DFT results

According to r²SCAN, C1 Ga1 Mo1 Ti1 (space group P63mc, hexagonal) has a spectral position of the reflectivity minimum of 560 nm and a dip reflectance of 46 %.
At the r²SCAN level, VCr (space group Imma) shows a spectral position of the reflectivity minimum of 740 nm and a dip reflectance of 46 %.
At the r²SCAN level, YbMgSn (space group P-62m) shows a spectral position of the reflectivity minimum of 390 nm and a dip reflectance of 55 %.
At the r²SCAN level, Ga1 In1 Sc1 Y1 (space group F-43m, cubic) shows a spectral position of the reflectivity minimum of 450 nm and a dip reflectance of 57 %.
According to r²SCAN, B1 Ni2 Ru1 Y1 (space group P4/mmm, tetragonal) has a spectral position of the reflectivity minimum of 700 nm and a dip reflectance of 53 %.
According to r²SCAN, Ag3 Bi4 O12 (space group Im-3, cubic) has a spectral position of the reflectivity minimum of 550 nm and a dip reflectance of 24 %.
At the r²SCAN level, Ca3PdAl3Si2 (space group P-62m) shows a spectral position of the reflectivity minimum of 690 nm and a dip reflectance of 45 %.
According to r²SCAN, Hf1 N2 Nb1 (space group Pbcm, orthorhombic) has a spectral position of the reflectivity minimum of 650 nm and a dip reflectance of 34 %.
According to r²SCAN, Bi1 Ga4 In1 (space group P6/mmm, hexagonal) has a spectral position of the reflectivity minimum of 460 nm and a dip reflectance of 77 %.
According to r²SCAN, La2 Pd1 Si3 (space group Fmmm, orthorhombic) has a spectral position of the reflectivity minimum of 440 nm and a dip reflectance of 43 %.
At the r²SCAN level, Bi1 Hf1 P1 Ti1 (space group P-3m1, trigonal) shows a spectral position of the reflectivity minimum of 560 nm and a dip reflectance of 45 %.
At the r²SCAN level, Ga6 Mg5 (space group Cmmm, orthorhombic) shows a spectral position of the reflectivity minimum of 520 nm and a dip reflectance of 59 %.
According to r²SCAN, Li1 Mg1 Pd4 Sn2 (space group R-3m, rhombohedral) has a spectral position of the reflectivity minimum of 460 nm and a dip reflectance of 22 %.
At the r²SCAN level, ZrSiSe (space group P4/nmm) shows a spectral position of the reflectivity minimum of 740 nm and a dip reflectance of 37 %.
At the r²SCAN level, Ta3NbGa2B2 (space group P3m1) shows a spectral position of the reflectivity minimum of 460 nm and a dip reflectance of 43 %.
According to r²SCAN, Hf1 Mo4 Ti1 (space group F-43m, cubic) has a spectral position of the reflectivity minimum of 440 nm and a dip reflectance of 59 %.